compound  symmetry  theory  result
PbCl2  P42/mnm  DFT-PBE  cell volume V (Z = 2) 208.1 Å³
Gd2Co3Ru3B4  P6/mmm, No. 191  DFT-r2SCAN  cell volume V 144.2 Å³; number of atoms in the cell 12
Sc2Co3Si  P63/mmc, No. 194  DFT-r2SCAN  cell volume V 166.1 Å³; number of atoms in the cell 12
ZnSnO2  C2/m, No. 12  DFT-r2SCAN  cell volume V (32 atoms) 488.6 Å³
Ti2HfNbC4  P4mm, No. 99  DFT-r2SCAN  cell volume V 88.44 Å³; number of formula units Z 1; volume per atom 11.06 Å³
NbTa3Ru2  Amm2  DFT-r2SCAN  cell volume V (12 atoms) 196.9 Å³; volume per atom 16.41 Å³
tetragonal PdF2  -  WC  cell volume V (Z = 2) 80.31 Å³
Mn7FeO10Cl3  Fm-3m, No. 225  r2SCAN+U  cell volume V (Z = 8) 2271 Å³
BaTaNO2  P4/mmm, No. 123  DFT-PBEsol  cell volume V 68.20 Å³; number of formula units Z 1
WS3  Pm-3m, No. 221  PET-OMAD-S (machine-learned potential)  cell volume V 99.91 Å³; number of formula units Z 1
YPd2Sn2  P4/nmm, No. 129  DFT-r2SCAN  cell volume V (Z = 2) 216.1 Å³
Y16Pt7Ge8  Pm, No. 6  DFT-PBEsol  cell volume V 707.1 Å³; number of atoms in the cell 31
6H-SiC  P63mc, No. 186  DFT-PBE  cell volume V 125.4 Å³; number of atoms in the cell 12
Mg2Hg2Te3Se  Pm, No. 6  DFT-PBEsol  cell volume V 256.9 Å³; number of atoms in the cell 8; volume per atom 32.11 Å³
L11 PtPd  R-3m, No. 166  DFT (LDA)  cell volume V (hexagonal axes, 6 atoms) 86.34 Å³
Gd4BiO4Br  P42/mmc, No. 131  DFT-r2SCAN  cell volume V 798.0 Å³; number of formula units Z 4; volume per atom 19.95 Å³
Bi2Sb2SeTe5  P2/m, No. 10  HSE06+D3  cell volume V (10 atoms) 324.3 Å³
LaYCrN4  P21  r2SCAN+rVV10  cell volume V 200.3 Å³; number of atoms in the cell 14
Ca2SiS4  P21/m  optB88-vdW  cell volume V 311.1 Å³; number of formula units Z 2
Ag2CO3  P-1, No. 2  PET-OMat-S (machine-learned potential)  cell volume V (12 atoms) 175.3 Å³
MoO2  I4/m  r2SCAN+U  cell volume V 351.6 Å³; number of atoms in the cell 24
NiBSb2  P21/c, No. 14  r2SCAN+rVV10  cell volume V 1474 Å³; number of atoms in the cell 80
Hf2Nb7C6  P1, No. 1  PET-OMAD-S (machine-learned potential)  cell volume V (15 atoms) 196.2 Å³; volume per atom 13.08 Å³
Ca5Au4Ga  P4/mmm  DFT-r2SCAN  cell volume V 236.6 Å³; number of atoms in the cell 10; volume per atom 23.66 Å³
Zr3BC3  P4/mmm, No. 123  WC  cell volume V 85.21 Å³; number of formula units Z 1
RhIrPt  P4mm, No. 99  DFT-r2SCAN  cell volume V (Z = 4) 172.8 Å³
rhombohedral GeTe  -  DFT-r2SCAN  cell volume V (hexagonal axes, Z = 3) 166.0 Å³
BaLa3Ru  Amm2, No. 38  DFT-r2SCAN  cell volume V (20 atoms) 782.2 Å³; volume per atom 39.11 Å³
AgCuCdGeSe2S2  C2  DFT-PBEsol  cell volume V 357.4 Å³; number of formula units Z 2
Nb2InB3  Cmcm, No. 63  DFT-r2SCAN  cell volume V 303.8 Å³; number of atoms in the cell 24; volume per atom 12.66 Å³
SrMgPF  P4/nmm  rev-vdW-DF2  cell volume V 157.5 Å³; number of atoms in the cell 8
YCu2Sb2  P4/nmm  DFT-r2SCAN  cell volume V 209.7 Å³; number of atoms in the cell 10